First-principles data

Formula & Symmetry & Method & Remark & Result \\
\hline
trigonal Sn$_{7}$Ni$_{2}$Ce$_{2}$As$_{9}$ & P$\bar{3}$m1 & DFT (r2SCAN) & the magnetic order is undecided & magnetic moment per formula unit 1.35 μB \\
monoclinic W$_{4}$Pd$_{3}$Se$_{4}$S$_{10}$ & C2 & optB86b-vdW & - & net moment 0.00 μB/formula unit \\
monoclinic CuNa$_{2}$Si$_{2}$O$_{6}$ & P2$_{1}$/c & DFT-PBE & another spin order may be lower & net magnetic moment 1.00 μB/formula unit \\
Cd3RhCrO6 & R-3c & DFT (r2SCAN) & - & total magnetic moment per formula unit 0.00 μB \\
KCu2S3 & Cmcm & DFT (r2SCAN) & - & magnetic moment 0.00 μB/formula unit \\
orthorhombic V$_{2}$SSe$_{3}$ & Pmm2 & HISS & another spin order may be lower & magnetic moment 2.00 μB/formula unit \\
monoclinic RuBrCl$_{3}$ & C2/m & r2SCAN+rVV10 & - & total magnetic moment 0.00 μB per formula unit \\
monoclinic TaMg$_{2}$N$_{3}$ & C2/c & DFT (r2SCAN) & - & net magnetic moment per formula unit 0.00 μB \\
L12 Sn$_{3}$La & - & r2SCAN+rVV10 & - & total magnetic moment 0.00 μB/formula unit \\
monoclinic Mo$_{3}$V$_{4}$O$_{19}$ & P2$_{1}$/m & r2SCAN+rVV10 & - & magnetic moment 0.00 μB/formula unit \\
hexagonal RuCrBa$_{2}$O$_{6}$ & P$\bar{6}$m2 & DFT (r2SCAN) & - & total spin moment 0.00 μB per formula unit \\
tetragonal NdSb$_{2}$O$_{4}$Cl & P4/mmm & BEEF-vdW & another spin order may be lower & total magnetic moment 3.00 μB/formula unit \\
tetragonal RuFeSr$_{2}$O$_{4}$ & I4/mmm & DFT (r2SCAN) & - & total magnetic moment 0.00 μB per formula unit \\
cubic PaScRa$_{2}$O$_{6}$ & Fm$\bar{3}$m & DFT (r2SCAN) & - & net moment per formula unit 0.00 μB \\
tetragonal KB$_{5}$C & I4/mmm & DFT (r2SCAN) & - & total magnetic moment 0.00 μB/formula unit \\
orthorhombic V$_{3}$SnC$_{2}$Ge$_{2}$ & Pmm2 & optB88-vdW & another spin order may be lower & magnetic moment 1.20 μB per formula unit \\
WIr2Co & I4/mmm & DFT-PBEsol & another spin order may be lower & magnetic moment per formula unit 1.35 μB \\
CdNiV2O6 & P1 & PBE+U & another spin order may be lower & magnetic moment per formula unit 4.0 μB \\
NaCa4B3N6 & R-3m & DFT (r2SCAN) & - & net moment 0.00 μB/formula unit \\
tetragonal Pt$_{4}$Co & I4/mmm & r2SCAN-L & - & magnetic moment 3.11 μB per formula unit \\
hexagonal MnFeP & P-62m & SCAN & - & magnetic moment per formula unit 4.48 μB \\
monoclinic Hg$_{2}$SiSe$_{2}$S$_{2}$ & C2 & r2SCAN+rVV10 & - & net moment per formula unit 0.00 μB \\
triclinic NaSi$_{2}$BO$_{6}$ & P1 & DFT (r2SCAN) & - & total spin moment 0.00 μB per formula unit \\
tetragonal NbRbO$_{3}$ & P4mm & DFT (r2SCAN) & - & magnetic moment 0.00 μB/formula unit \\